[DFT-r2SCAN] ScW2AlB4 (P63/mmc): conventional cell volume (Z = 2) = 174.4 Å³
[BEEF-vdW] ilmenite TiCoO3: conventional cell volume (hexagonal axes, Z = 6) = 317.1 Å³
[DFT-r2SCAN] SnMn3C (No. 221): unit cell volume = 68.50 Å³, number of formula units Z = 1
[DFT-r2SCAN] FeMoAs2 (No. 62): volume of the conventional unit cell (16 atoms) = 246.2 Å³
[MEAM (force field)] MgLi2 (No. 63): cell volume (Z = 4) = 248.2 Å³, volume per atom = 20.68 Å³
[DFT-PBE] GaPt5Mn4 (No. 38): unit cell volume = 294.8 Å³, number of atoms in the cell = 20
[PBE0] hcp CrH: unit cell volume = 35.12 Å³, number of formula units Z = 2
[DFT-PBEsol] RuVO4 (No. 65): cell volume = 118.4 Å³, number of formula units Z = 2